{"formula": "α-PdSn2 (116) surface", "case": "Sn-terminated, with 2 Sn beneath", "xc": "r2SCAN", "specific surface energy [J m-2]": 0.64}
{"formula": "Sr6P3N (100) surface", "sg": "P21/c, #14", "xc": "r2SCAN", "specific surface energy [J m-2]": 0.68}
{"formula": "NdBiTe (001) surface", "sg": "P4/nmm, #129", "xc": "r2SCAN+rVV10", "specific surface energy [J m-2]": 0.55}
{"formula": "Cu2Al", "sg": "P-3m1", "case": "(10-10) surface, 10.7 Å film", "xc": "MS-B86bl", "remark": "doubtful: it includes the strain energy of another functional's geometry", "specific surface energy [J m-2]": 1.73}
{"formula": "Th3P4-type La3Se4 (332) surface", "xc": "r2SCAN", "specific surface energy [J m-2]": 0.63}
{"formula": "RbCdZrF7 (110) surface", "sg": "Cmcm, #63", "case": "terminated by a half-occupied layer of Rb, with F beneath", "xc": "r2SCAN", "specific surface energy [J m-2]": 0.44}
{"formula": "CuAt (100) surface", "sg": "F-43m, #216", "xc": "r2SCAN+rVV10", "specific surface energy [J m-2]": 0.19}
{"formula": "TlSe-type TlS (100) surface", "xc": "r2SCAN+rVV10", "specific surface energy [J m-2]": 0.35}
{"formula": "Gd11LuAl20O48", "sg": "F222", "case": "(010) surface", "xc": "r2SCAN", "remark": "may be polar", "specific surface energy [J m-2]": 2.11}
{"formula": "Mg2Pt (100) surface", "sg": "I4/mcm, #140", "case": "terminated by a half-occupied layer of Pt, with Mg beneath", "xc": "r2SCAN", "specific surface energy [J m-2]": 1.33}
{"formula": "Na9RhSi6O18 (01-12) surface", "sg": "R3, #146", "xc": "r2SCAN+rVV10", "remark": "may be polar", "specific surface energy [J m-2]": 1.05}
{"formula": "La3As5O12 (11-20) surface", "sg": "R3, #146", "xc": "r2SCAN", "remark": "perhaps lowered by a distortion", "specific surface energy [J m-2]": 0.55}